crystal & symmetry & theory & result \\
\hline
ScAu₃Al₂ & P4/mmm & OFR2 & unit cell volume (6 atoms) 101.2 Å³ \\
WMoS₃Te & Pmn2₁ & MACE-MPA-0+D3(BJ) (machine-learned potential) & unit cell volume 236.0 Å³; number of formula units Z 2 \\
BiTaO₄ & I4₁/a & WC & volume of the conventional unit cell 321.5 Å³; number of formula units Z 4 \\
CuGaTeS & Cc & HSE06 & unit cell volume 367.2 Å³; number of atoms in the cell 16; volume per atom 22.95 Å³ \\